According to r2SCAN meta-GGA, monoclinic Fe7Ga3 (C2/m) has a resistivity times mean free path along worst axis of 14.8 ×10⁻¹⁶ Ω m² and a spin polarisation of current of 73 %.

At the HSE06 + SOC level, mobile electrons in orthorhombic Bi3AsS6 (Cmc21) shows a Seebeck coefficient at 600 K (doping 1e+18 per cm³) of -682 μV/K, a Seebeck coefficient at 600 K (doping 1e+19 per cm³) of -484 μV/K, a Seebeck coefficient at 600 K (doping 1e+20 per cm³) of -285 μV/K and a Seebeck coefficient at 600 K (doping 1e+21 per cm³) of -88 μV/K.

At the HISS level, Pd5Ge (C2/m) shows a density of states within about 0.4 eV of the Fermi level of 0.326 states/eV per atom.

At the HSE06+BSE level, Cs2NaCoC6N6 (Fm-3m) (+1.2% biaxial strain in the (001) plane) shows an energy of the lowest bright exciton of 5.631 eV and a refractive index at 589 nm with excitons of 1.626.

According to r2SCAN+U+rVV10 shifted to the HSE06 gap, K2Cu2MnBr6 (C2/m) has a refractive index at 589 nm (at 19° from c) of 1.91, a refractive index at 589 nm (along b) of 1.96 and a refractive index at 589 nm (at 13° from a) of 1.98.

According to HSE06 hybrid DFT, cubic NaSrPbNbO6 (F-43m) has a density of 6.213 g/cm³, a mean distance to the nearest neighbour of 2.160 Å, a lattice constant a of 8.152 Å and a mean distance from the Pb site to its 6 nearest neighbours of 2.117 Å.

At the r2SCAN+rVV10 level, Y3Au3Bi4 (I-43d) (at 600 K) shows a lattice thermal conductivity of 0.66 W/(m K), an isotopically pure lattice thermal conductivity of 0.66 W/(m K), a lattice thermal conductivity in 100 nm grains of 0.52 W/(m K), a lattice thermal diffusivity of 0.41 mm²/s, an isochoric heat capacity of 1.62 MJ/(m³ K) and a heat capacity weighted anharmonic linewidth percent of frequency of 4.4.

At the r2SCAN meta-GGA level, orthorhombic Al2SnO5 (Cmcm) shows a r2SCAN gap without the coupling of 4.05 eV.